First-principles data

formula & symmetry & method & formation energy [eV per atom] \\
\hline
NaRhF6 & R-3 & AM05 & -1.86 \\